Computed values

At the r2SCAN level, Al₂CaLi₂Ge₂ (R3̄m) shows a unscreened plasma energy of free electrons of 2.22 eV, a least unscreened plasma energy over polarisations of 1.82 eV, a lowest plasmon of 14.17 eV, an interband onset of 0.81 eV, a sunlight absorbed by an opaque piece of 53 % and a daylight through a 10 nm film of 16 %.
According to r2SCAN+rVV10, non-crystalline Ge₅Se₈₀Si₁₅ (remark: a learned potential made the glass; this method failed its lab check; its conductivities tend to be low) has a Allen-Feldman thermal conductivity (100 K) of 0.111 W/(m K), a Allen-Feldman thermal conductivity (150 K) of 0.117 W/(m K), a Allen-Feldman thermal conductivity (200 K) of 0.121 W/(m K), a Allen-Feldman thermal conductivity (250 K) of 0.122 W/(m K), a Allen-Feldman thermal conductivity (400 K) of 0.125 W/(m K) and a Allen-Feldman thermal conductivity (500 K) of 0.125 W/(m K).
According to r2SCAN+rVV10, AgS2O6F2 (P-1) has a calculated layer band gap of 0.84 eV and a calculated layer least direct gap of 0.89 eV.
At the r2SCAN level, Al₄Ba (I4/mmm) shows a bulk modulus of 54 GPa.